{"formula": "amorphous Sn0.58In0.24Ga0.18O1.79", "xc": "r2SCAN+rVV10", "remark": "a learned potential made the glass; this method failed its lab check; its conductivities tend to be low", "harmonic (Allen-Feldman) thermal conductivity at 100 K [W/m·K]": 0.433, "harmonic (Allen-Feldman) thermal conductivity at 150 K [W/m·K]": 0.576, "harmonic (Allen-Feldman) thermal conductivity at 200 K [W/m·K]": 0.675, "harmonic (Allen-Feldman) thermal conductivity at 250 K [W/m·K]": 0.745, "harmonic (Allen-Feldman) thermal conductivity at 400 K [W/m·K]": 0.854, "harmonic (Allen-Feldman) thermal conductivity at 500 K [W/m·K]": 0.888}
{"formula": "amorphous Si0.86Ca0.14OxNy (N/(N+O) = 0.59)", "xc": "r2SCAN+rVV10", "remark": "a learned potential made the glass; this method failed its lab check; its conductivities tend to be low", "harmonic (Allen-Feldman) thermal conductivity at 600 K [W/m·K]": 1.34}
{"formula": "amorphous Zn57Si22Sn21 oxide", "xc": "r2SCAN+rVV10", "remark": "a learned potential made the glass; this method failed its lab check; its conductivities tend to be low", "harmonic (Allen-Feldman) thermal conductivity at 100 K [W/m·K]": 0.428, "harmonic (Allen-Feldman) thermal conductivity at 150 K [W/m·K]": 0.550, "harmonic (Allen-Feldman) thermal conductivity at 200 K [W/m·K]": 0.629, "harmonic (Allen-Feldman) thermal conductivity at 250 K [W/m·K]": 0.682, "harmonic (Allen-Feldman) thermal conductivity at 400 K [W/m·K]": 0.766, "harmonic (Allen-Feldman) thermal conductivity at 500 K [W/m·K]": 0.793}
{"formula": "amorphous Ag25Se75", "xc": "r2SCAN+rVV10", "remark": "a learned potential made the glass; this method failed its lab check; its conductivities tend to be low", "harmonic (Allen-Feldman) thermal conductivity at 100 K [W/m·K]": 0.177, "harmonic (Allen-Feldman) thermal conductivity at 150 K [W/m·K]": 0.186, "harmonic (Allen-Feldman) thermal conductivity at 200 K [W/m·K]": 0.189, "harmonic (Allen-Feldman) thermal conductivity at 250 K [W/m·K]": 0.191, "harmonic (Allen-Feldman) thermal conductivity at 400 K [W/m·K]": 0.193, "harmonic (Allen-Feldman) thermal conductivity at 500 K [W/m·K]": 0.193}
{"formula": "amorphous Si0.73Ca0.27O1.73", "xc": "r2SCAN+rVV10", "remark": "a learned potential made the glass; this method failed its lab check; its conductivities tend to be low", "harmonic (Allen-Feldman) thermal conductivity at 100 K [W/m·K]": 0.441, "harmonic (Allen-Feldman) thermal conductivity at 150 K [W/m·K]": 0.602, "harmonic (Allen-Feldman) thermal conductivity at 200 K [W/m·K]": 0.710, "harmonic (Allen-Feldman) thermal conductivity at 250 K [W/m·K]": 0.787, "harmonic (Allen-Feldman) thermal conductivity at 400 K [W/m·K]": 0.922, "harmonic (Allen-Feldman) thermal conductivity at 500 K [W/m·K]": 0.971}
{"formula": "amorphous Zr0.5Bi0.3Ti0.2O1.85", "xc": "r2SCAN+rVV10", "remark": "a learned potential made the glass; this method failed its lab check; its conductivities tend to be low", "harmonic (Allen-Feldman) thermal conductivity at 100 K [W/m·K]": 0.366, "harmonic (Allen-Feldman) thermal conductivity at 150 K [W/m·K]": 0.518, "harmonic (Allen-Feldman) thermal conductivity at 200 K [W/m·K]": 0.630, "harmonic (Allen-Feldman) thermal conductivity at 250 K [W/m·K]": 0.709, "harmonic (Allen-Feldman) thermal conductivity at 400 K [W/m·K]": 0.834, "harmonic (Allen-Feldman) thermal conductivity at 500 K [W/m·K]": 0.872}
{"formula": "amorphous Ge9S10Se81", "xc": "r2SCAN+rVV10", "remark": "a learned potential made the glass; this method failed its lab check; its conductivities tend to be low", "harmonic (Allen-Feldman) thermal conductivity at 600 K [W/m·K]": 0.129}
{"formula": "amorphous Si0.6Al0.4OxNy (N/(N+O) = 0.11)", "xc": "r2SCAN+rVV10", "remark": "a learned potential made the glass; this method failed its lab check; its conductivities tend to be low", "harmonic (Allen-Feldman) thermal conductivity at 600 K [W/m·K]": 1.27}